First-principles data

1. MnSbS3 in Pnma: r2SCAN+rVV10 net spin moment 0.0 μB/atom
2. Zn3InAlSe6 in R3, +1.5% biaxial strain in the (0001) plane: hybrid DFT (HSE06) theoretical bandgap energy 2.2 eV
3. ZrZnSi in P-6m2: OFR2 average volume per atom 16 Å³ per atom
4. La2GaAl5 in Amm2: DFT (r2SCAN) theoretical bandgap energy 0.0 eV
5. CrB-type ZrPt: DFT (r2SCAN) Vzz at the Zr nucleus -1.12 ×10²¹ V/m², (Vxx − Vyy)/Vzz at the Zr site 0.96, abs(CQ) for Zr 4.76 MHz, highest Zr NQR frequency 1.27 MHz
6. hexagonal LaGa2(10-11) on cubic BN(110): r2SCAN+rVV10 (remark: this method failed a lab check: work of separation) work of separation (WoS) 1.01 J m-2
7. YIrAl2 in Cmcm: DFT (r2SCAN) lowest zone-center optical phonon frequency (negative if imaginary) 96.77 cm⁻¹
8. CuHg2GaSe4 in I-42m: DFT (PBEsol) average volume per atom 25 Å³ per atom
9. TlCrIrO6 in P312: hybrid DFT (HSE06) theoretical spin-resolved band gap (one channel) 2.97 eV
10. NiPt2O6 in P-31m: r2SCAN+U abs. cross section per particle volume (small sphere in water, 400–700 nm) 6.8 μm²/μm³, abs. cross section per particle volume (small sphere in water, 700–1350 nm) 10 μm²/μm³
11. In2Si2O7 in Fd-3m, Cu substituting for Si, 1 in 8: vdW-DF-C09 total spin magnetic moment of the cell 1 Bohr magnetons, maximum site-projected spin moment 0.386 Bohr magnetons
12. K2SnSb2Se6 in P-3: r2SCAN+rVV10 Vzz at the K nucleus -0.58 ×10²¹ V/m², (Vxx − Vyy)/Vzz at the K site 0.00, abs(CQ) for K 0.850 MHz, highest K NQR frequency 0.425 MHz, Vzz at the Sn nucleus -1.06 ×10²¹ V/m², (Vxx − Vyy)/Vzz at the Sn site 0.00
13. Pt12In3Bi in P4/mmm: DFT (r2SCAN) number of electrons in occupied 5d states per Pt atom 9.0, barycentre of the filled part of the Pt 5d band referenced to the Fermi energy -3.16 eV, number of electrons in occupied 5s states per In atom 1.2, barycentre of the filled part of the In 5s band referenced to the Fermi energy -6.37 eV, number of electrons in occupied 5p states per In atom 2.0, barycentre of the filled part of the In 5p band referenced to the Fermi energy -4.77 eV
14. Zr3C2 in R-3m, Be interstitial defect: DFT (r2SCAN) single-atom beryllium binding energy in the host -0.42 eV, change in cell volume induced by one extra beryllium atom 7.6 Å^3, change in total magnetic moment of the cell on adding one Be atom 0.00 Bohr magnetons
15. SrCaPtAu in F-43m: r2SCAN+rVV10 density of states within about 0.2 eV of the Fermi energy 0.466 states/eV per atom, mean carrier speed at the Fermi energy 6.970 10⁵ m/s
16. CoNi8 in Cmcm, double counting: fixed, bands: r2scan, kelvin: 600: r2SCAN+DMFT at 600 K with a fixed double counting, paramagnetic DMFT bandgap Eg in the PM phase 0.0 eV, largest long-time local moment (z component, paramagnetic DMFT) 1.03 Bohr magnetons, largest equal-time local moment ⟨m_z²⟩^(1/2) from dynamical mean-field theory (DMFT) 1.67 Bohr magnetons
17. C7H9NO in P21/c: r2SCAN+rVV10 E above hull 129 meV per atom, atomisation energy per atom 4.80 eV atom⁻¹, ρ 1.27 g cm⁻³
18. NbAu2Ag in R3m, (11-20) surface, 8.7 Å film: N12 electron work function 4.1 eV
19. Ba2CeSbO6 in C2/m, at 300 K: r2SCAN+U cutoff frequency for 50% of the phonon heat transport in 100 nm grains 105 cm⁻¹, cutoff frequency for 90% of the phonon heat transport in 100 nm grains 327 cm⁻¹
20. PaOs3B in P-6m2: r2SCAN+rVV10 ρ 18.02 g cm⁻³, decomposition energy ΔEd (compound minus competing phases) 285 meV per atom, atomisation energy per atom 7.92 eV atom⁻¹, electronic density of states at the Fermi level N(EF) 0.94 per eV per atom
21. Ag6SeS2 in C2/m: DFT (r2SCAN) average net Bader charge per Ag atom 0.33 e, average net Bader charge per Se atom -0.63 e, average net Bader charge per S atom -0.67 e
22. Li4Ga3Si3O12Cl in P-43n: r2SCAN shifted to the HSE06 gap absorption threshold for vertical transitions at α = 10 μm⁻¹ 7.24 eV, α_dir(589 nm) 0.00 per μm, photovoltaic efficiency limit of a 0.5 μm film from direct optical transitions 0.0 %
23. barium copper tin sulfide in C2, hole carriers: r2SCAN+SOC (remark: The undoped crystal's own electrons and holes change the coefficient by 10 μV/K or more up to 10¹⁸ per cm³ at 900 K, and the second set's often at heavier doping and lower temperature too. Those values hang on the gap, and on giving electrons and holes the same relaxation time. r2SCAN usually makes a gap too narrow. HSE06 gives these bands a gap of 2.13 eV) thermopower at 300 K for a doping level of 1e+18 cm⁻³ 661 μV K⁻¹, thermopower at 300 K for a doping level of 1e+19 cm⁻³ 464 μV K⁻¹, thermopower at 300 K for a doping level of 1e+20 cm⁻³ 273 μV K⁻¹, thermopower at 300 K for a doping level of 1e+21 cm⁻³ 106 μV K⁻¹
24. NbPd6Ga in P4/mmm: DFT (PBEsol) lowest zone-center optical phonon frequency (negative if imaginary) 103.1 cm⁻¹, phonon-limited basal-plane resistivity at 300 K 25.68 μΩ-cm, phonon resistivity ρph parallel to c at T = 300 K 26.79 μΩ-cm, e-ph coupling constant 0.124, average distance an electron travels between collisions at 300 K 19.33 nm